DFT results

Formula	Symmetry	Case	Theory	Result
Ba2NpO5	C2/c	-	DFT (r2SCAN)	E_form -3.25 eV atom⁻¹
intermetallic Co4Ni	I4/m, tetragonal	(110)-oriented surface, 3.9 Å film	DFT-PBEsol	E_vac − E_F 4.38 eV
intermetallic WFe4Pt	F-43m, cubic	(110)-oriented surface, half a layer of Fe termination above WFe2Pt	DFT (r2SCAN)	E_vac − E_F 4.24 eV
MgZnSSe	P2/m, monoclinic	-	DFT (r2SCAN)	V/N 18.3 Å³/atom
C6H6BrClKNO3S	P21/c, monoclinic	-	r2SCAN+rVV10	average Br Bader charge 0.06 e; average Cl Bader charge -0.25 e
intermetallic LaYMg14	P-6m2, hexagonal	-	DFT (r2SCAN)	unscreened Drude plasma energy 3.41 eV; unscreened plasma energy (minimum over polarisation directions) 2.80 eV; lowest plasmon energy 10.93 eV; −ε_1/ε_2 at 633 nm 1.3; solar energy absorption of an opaque layer 23 %; T_lum (film thickness 10 nm) 26 %
intermetallic CaY2Cu	P4/mmm, tetragonal	-	DFT-PBEsol	lowest zone-center optical phonon frequency (negative if imaginary) 82.20 cm⁻¹; ρ_ab (phonon-limited, 300 K) 80.57 uOhm cm; c-axis ρ_e-ph at 300 K 88.47 uOhm cm; electron-phonon interaction constant lambda 0.518; electron mean free path (EMFP) at 300 K 2.581 nm
intermetallic Cs4RbKBi2	P-6, hexagonal	-	MACE-MPA-0 (machine-learned potential)	bulk modulus K 8 GPa